[r2SCAN with spin–orbit coupling] Na2CuAs (Cmcm) (remark: The undoped crystal's own electrons and holes change the coefficient by 10 μV/K or more up to 10¹⁹ per cm³ at 900 K, and the second set's often at heavier doping and lower temperature too. Those values hang on the gap, and on giving electrons and holes the same relaxation time. r2SCAN usually makes a gap too narrow. HSE06 gives these bands a gap of 1.27 eV): intrinsic Seebeck coefficient along the a axis at 600 K = -287 uV/K, intrinsic Seebeck coefficient along the a axis at 900 K = -299 uV/K, S_b (undoped, 600 K) = -470 uV/K, S_b (undoped, 900 K) = -376 uV/K, intrinsic c-axis thermopower at 600 K = -294 uV/K, intrinsic c-axis thermopower at 900 K = -218 uV/K
[r²SCAN] Ca3RhAu2 (Pnma): electronic DOS at the Fermi energy = 0.50 per eV per atom